Calculated properties

compound; space group; system; functional; remark; result; measured
double perovskite WMgLaNaO6; C2/m; -; HSE06; -; "high-frequency dielectric constant 3.88; optical index n 1.97; birefringence 0.083; R (below E_g) 0.107; optical polarizability 14.1 Å³ per formula unit"; -
Cu3Ag2Cl8; P-1; -; r2SCAN shifted to the HSE06 gap; -; "computed onset energy in excess of the band gap E_g 0.26 eV; direct optical absorption onset E_onset at 10 μm⁻¹ 2.42 eV; direct optical absorption coefficient α at λ = 589 nm 1.8 per μm; maximum theoretical PV efficiency for a 0.5-micrometer-thick absorber (direct absorption only) 21.5 %"; -
Ga4WCrTi4; P4/m; -; PET-OMat-S (machine-learned potential); -; cell volume per atom 15.8 A^3/atom; -
W2ScAgO8; P1; -; r2SCAN; -; "distance to the convex hull 50 meV atom⁻¹; atomization energy per atom 6.16 eV per atom; density 7.05 g/cm^3; SOC-corrected formation energy -2.350 eV per atom"; -
Pb6S4SeTe; Cm; neutral point defect V_Pb (next to 1 S, 2 Se and 2 Te), 36-atom cell, μ_i = μ_i(pure element); r2SCAN; doubtful: it includes the strain energy of another functional's geometry; formation enthalpy 2.05 eV; -
Sr6Cu3P5; P42mc; -; r2SCAN+rVV10; -; VB1–VB2 splitting 0.00 eV; -
CsFr2HF2; C2/m; -; r2SCAN+D3(BJ)-ATM; -; "average ε_∞ 2.601; isotropically averaged refractive index n(λ → ∞) 1.613"; -
ordered Y4FeIn0.5Ga2.5; I4/mmm; -; r2SCAN+rVV10; -; net magnetization 0.18 μB/atom; -
Al12Ru4Y3; P63/mmc; -; r2SCAN; -; "density 5.21 g/cm^3; signed distance to the hull of all other phases (positive above) -21 meV atom⁻¹; atomization energy per atom 4.96 eV per atom; total density of states (TDOS) at E_F 0.39 per eV per atom"; -
Np2TlK2O7; P-1; -; r2SCAN+U; -; "distance to the convex hull 45 meV atom⁻¹; density 7.06 g/cm^3"; -
ferrous molybdate; P2/c; -; r2SCAN+U; -; "distance to the convex hull 10 meV atom⁻¹; density 5.36 g/cm^3"; FeMoO4 (β (MnMoO4 type, monoclinic), C2/m): density 4.368 g/cm³ (X-ray density)
CsRbK4Te2H2; I4/mmm; -; HSE06; -; computed electronic band gap 3.22 eV; -
AuS2Br; C2221; -; r2SCAN+rVV10; -; computed min. direct gap (incl. SOC) 1.01 eV; -
ordered Rb0.5K1.5PtAs; Pm; -; r2SCAN+rVV10; -; "average Bader charge of Rb 0.71 e; average Bader charge of K 0.75 e; average Bader charge of Pt -0.67 e; average Bader charge of As -0.81 e"; -
barium metatitanate; P3m1; -; PBEsol; -; static dielectric constant ε_0 33.1; BaTiO3 (P4mm): static permittivity 1200 (at 1 MHz)
kesterite-type CZGeSe; -; holes; HSE06 + spin-orbit coupling; -; (PF/τ)_max (300 K, abs(S) ≥ 100 μV/K) 7.7 ×10¹⁰ W/(m K² s); -
Ir3NiSb12; R-3; -; r2SCAN+rVV10; -; computed fundamental gap including spin–orbit effects 0.00 eV; -
V3Si (110) [Pm-3n] covered by FeAl6 (001) [Cmcm]; -; -; r2SCAN+rVV10; -; "ideal work of separation (W_sep) 4.51 J/m²; d_min (film–substrate) 2.44 angstrom; work function difference (FeAl6 minus V3Si) 0.46 eV"; -
Ga5Sc3O12; Ia-3d; point defect N_O; r2SCAN with HSE06 band edges; further charges may be stable; "number of unpaired electrons (q = +3) 2; number of unpaired electrons (q = +2) 1; number of unpaired electrons (q = +1) 0.00; number of unpaired electrons (q = -1) 0.00"; -
GaCoMn; I4mm; -; PBEsol; -; lowest optical phonon frequency at Γ (imaginary shown as negative) 202.8 1/cm; -
RuPdNi2Ge2; P4mm; -; HSE06; -; N(E) within ~0.2 eV of E_F 0.286 states/eV per atom; -
Sc15OsMo8O48; Fmm2; -; r2SCANh; -; "density 4.79 g/cm^3; signed distance to the hull of all other phases (positive above) 65 meV atom⁻¹"; -
ordered Na1.5Li1.5NbF6; Ia-3d; -; HSE06; -; computed smallest direct band-gap energy E_g,dir 2.26 eV; -
TiInCoS3; P21/m; -; r2SCAN and PBEsol+U; -; "frequency of the most intense IR-active phonon 199 1/cm; infrared intensity I_IR of the strongest IR-active phonon 838 km/mol; total integrated IR intensity 3280 km/mol; highest polar LO phonon frequency 392 1/cm"; -
Zn3Ba2; Cmce; -; r2SCAN; -; "imaginary part of the interband dielectric function at 3 eV 9.4; imaginary part of the interband dielectric function at 5 eV 3.6"; -
V2SiO5; Fddd; -; r2SCAN+U; -; "largest altermagnetic splitting between spin-up and spin-down bands 0.16 eV; average altermagnetic spin splitting 0.044 eV; altermagnetic (AM) stabilisation energy ΔE = min(E_non-AM) − min(E_AM) 0.8 meV per magnetic atom"; -
Rh2CoSr7; Cmc21; -; r2SCAN; -; E_form 0.00 eV per atom; -
La3SbO7; Cmcm; -; r2SCAN; -; cell volume per atom 15.0 A^3/atom; -
scandium monoantimonide; P63/mmc; -; r2SCAN+rVV10; -; net magnetization 0.00 μB/atom; -
Sc2Rb2Sb2S; I4/mmm; -; r2SCAN; -; N(E) within ~0.2 eV of E_F 0.202 states/eV per atom; -
beta-quartz beryllium difluoride; -; holes; r2SCAN + spin-orbit coupling; The holes are so heavy that they may hop rather than move in bands, which the calculation assumes; "(S²σ/τ)_max at room temperature 20 ×10¹⁰ W/(m K² s); (S²σ/τ)_max at T = 600 K 21 ×10¹⁰ W/(m K² s); (S²σ/τ)_max at T = 900 K 20 ×10¹⁰ W/(m K² s)"; -
AlCaAtO6; P-31c; -; r2SCAN; -; "modulus of the aluminum nuclear quadrupole coupling e²Qq/h 1.09 MHz; highest Al NQR frequency 0.328 MHz; EFG tensor eigenvalue V_zz for At 5.00 ×10²¹ V/m²; asymmetry parameter of the electric field gradient at At 0.00; EFG tensor eigenvalue V_zz for O 13.8 ×10²¹ V/m²; asymmetry parameter of the electric field gradient at O 0.31"; -